First-principles data

Within r2SCAN+rVV10, non-crystalline Hf0.76Al0.16Ti0.08O1.92 (remark: a learned potential made the glass) is found to have a high-frequency relative permittivity (ε_∞) of 4.23 and an ε(0) of 19.2.
Within DFT (r2SCAN), Ba(N3)Cl [P21/m] is found to have a bulk elastic modulus of 39 GPa.
orthorhombic TbCu(SO4)(OH)3 [Pnma] was studied in DFT (r2SCAN) (remark: 4f levels left out; 4f moments left out), where its band gap pressure coefficient equals 8.3 meV/GPa, its calculated dE_g/d ln V equals -0.71 eV, its calculated slope of the minimum direct gap vs. ln(V/V_0) equals -2.07 eV, its d ln M/d ln V equals -0.01 and its bulk modulus B equals 85.0 GPa.
hexagonal Al3BC3 [P6_3cm] was studied in DFT (r2SCAN), where its conduction-band density-of-states effective mass equals 1.4 m_e, its effective conduction band density of states (300 K) equals 4.3e+19 per cm³, its energy separation to the next conduction band equals 0.21 eV, its hole effective mass equals 1.3 m_e, its valence band DOS mass equals 2.8 m_e and its valence band effective density of states N_v at 300 K equals 1.2e+20 per cm³.
A S-on-In antisite defect (S_In) in monoclinic Bi3In5S12 [C2/m] (Wyck. 2a, frac. coords. 0 0 0) was studied in r2SCAN with HSE06 band edges, where its 300 K emission peak width (FWHM) for capture of a CBM electron by the 0 charge state equals 0.30 eV.
a tetragonal CuGaSe2(110)/chalcopyrite MgGeP2(110) heterostructure was studied in r2SCAN+rVV10 (remark: not checked against measurements), where its valence band offset ΔE_v (positive if lower in the substrate) equals 0.69 eV and its conduction band offset ΔE_c (positive if lower in the substrate) equals -0.42 eV.
tetragonal InAlSb2 [P-4m2] (under biaxial strain of +0.8% in the (001) plane) was studied in MS0, where its strain energy per atom equals 0.907 meV/atom and its ⟨σ_∥⟩ (tension positive) equals 0.561 GPa.
A F substitutional on O (F_O) in tetragonal Ge3O4 [P4_2/mbc] (at (x, y, z) = (0.33, 0.83, 0.25), Wyckoff 8g) was studied in DD-RSH-CAM, where its (-/+) charge transition level above the VBM equals 2.58 eV and its (-/+) charge transition level below the CBM equals 1.29 eV.
Within MS1, hexagonal In3AuAl3Ge2 [P-62m] (under biaxial strain of -2.4% in the (10-10) plane) is found to have an electronic density of states near the Fermi level (within about 0.2 eV) of 0.337 states/eV per atom.
Within DFT (r2SCAN), trigonal Hf2C [P-3m1] is found to have a theoretical density of 12.40 g/cc, an average nearest-neighbor distance of 2.274 angstrom, a lattice parameter a of 3.280 angstrom, a unit-cell edge length c of 5.302 angstrom and a mean distance between the hafnium site and the 3 closest atoms of 2.274 angstrom.
tetragonal TaVW6 [P4/mmm] was studied in DFT (r2SCAN), where its bare conduction-electron plasma energy E_p equals 6.82 eV, its lowest plasmon energy equals 15.71 eV, its plasmonic quality factor −ε_1/ε_2 at 633 nm equals 0.07, its solar-weighted absorptance of an optically thick sample equals 37 %, its luminous transmittance of a 10 nm thick film equals 20 % and its hyperbolic bandwidth equals 0.00 eV.
Within DFT (r2SCAN), RbAgMg2F6 [P4/mmm] is found to have a calculated min. direct gap of 3.99 eV.
Within a hydrogen-like model (on r2SCAN's band mass), interstitial Cu (Cu_i) in tetragonal MgHgSi2P4 [I-4] (remark: a hydrogen-like estimate) is found to have a donor ionisation energy (E_C − E_D) of 0.03 eV and a depth of the defect's deepest level from the nearer band edge of 0.03 eV.
Within DFT (r2SCAN), V4Mo3Ir [P4/mmm] (remark: metallic, and in good metals electrons carry most of the heat) is found to have a Pugh's ductility index (B/G) of 2.39, a speed of sound (longitudinal) of 6.28 km/s, a speed of sound (transverse waves) of 3.26 km/s, a Debye velocity of 3.65 km/s, a Debye temperature of 449 K and a minimum lattice contribution to the thermal conductivity of 1.2 W/(m·K).
trigonal CdZnS2 [P3m1] was studied in DFT (r2SCAN), where its max. polar LO freq. equals 340 1/cm.
Within DFT (PBEsol), cubic dititanium trioxide [Ia-3] (lattice parameters set to Mn2O3 values) is found to have a c44 of 63.46 GPa, a maximum local spin moment of 0.768 μ_B, a Poisson's ratio (Hill) of 0.372, a longitudinal sound velocity v_l (polycrystalline) of 8.035 km/s, a polycrystalline shear wave velocity of 3.623 km/s and a Debye temperature derived from elastic moduli of 559.1 K. As measured, unstrained Ti2O3 (α-Al2O3 type (trigonal), R-3c) has a Debye temperature of 689.6 K (single crystal, 300 K, from elastic constants, from Hill average moduli, ultrasonic pulse). As measured, unstrained Ti2O3 (α-Al2O3 type, R-3c) has a Poisson's ratio of 0.302 (296 K, Hill average of single-crystal constants, ultrasonic pulse), a longitudinal speed of sound of 8.535 km/s (296 K, Hill average of single-crystal constants, ultrasonic pulse) and a transverse speed of sound of 4.543 km/s (296 K, Hill average of single-crystal constants, ultrasonic pulse).
Sc4HfZn5 [P4/mmm] was studied in DFT (r2SCAN), where its DOS(E_F) equals 0.72 per eV per atom.
Within HSE06+D3, rhombohedral As2SSe2 [R-3m] (uniaxial [11-20] strain of +1.2%) is found to have a unit-cell edge length c of 27.72 angstrom, a theoretical density of 5.133 g/cc, an average nearest-neighbor distance of 2.600 angstrom, a shortest Se–neighbor distance in the first coordination shell of 2.579 angstrom, a longest Se–X distance (X = first-shell neighbor) of 2.591 angstrom and a strain averaged over the two transverse directions of -0.337 %.
Within hybrid DFT (HSE06), BiMgF6 [R-3] is found to have a calculated E_gap of 0.91 eV.
chalcopyrite cadmium silicon diarsenide (light: 638, lifetime: 1, gap: HSE06, bands: semilocal) was studied in AMSET (on r2SCAN's bands), where its μ_e in the photovoltaic cell equals 2405.2 cm²/Vs and its μ_p in the cell equals 357.6 cm²/Vs.
rhombohedral Li4DyY3S8 [R-3m] was studied in DFT (r2SCAN), where its energy above the convex hull equals 0.0 meV/atom and its theoretical density equals 3.63 g/cc.
PbSi2CGe2 [Cm] was studied in DFT (LDA), where its mean atomic volume equals 19.3 Å^3/atom.
Within DFT (r2SCAN), trigonal RaPbSn [P3m1] is found to have a m_e* (∥ ab) of 0.11 m_e and an effective mass of electrons along the crystallographic c axis of 0.18 m_e.
Within r2SCAN+U, triclinic Mg6Mo2O9 [P-1] is found to have a theoretical density of 4.66 g/cc and an energy relative to competing phases of 15 meV/atom.